Simulation summary

## calcium hydride bromide [P4/nmm, no. 129], ion: Ca, by: vacancy
the learned potential PET-MAD (on structures that it relaxed and DFT didn't) results
Ca vacancy migration barrier from a machine-learned potential: 1.16 eV
MLIP migration energy for three-dimensional vacancy-mediated Ca diffusion: 2.19 eV

## AgCuPt [F$\bar{4}$3m, no. 216]
GGA-PBEsol results
remark: without LO-TO splitting
top zone-centre optical mode: 231 cm-1

## RaHfS$_3$ [Pnma, no. 62]
r2SCAN+rVV10 results
low-frequency dielectric constant: 20.4

## YMg$_3$N$_3$ [P6$_3$/mmc, no. 194]
r2SCAN meta-GGA results
magnetization M: 0.00 μ_B/atom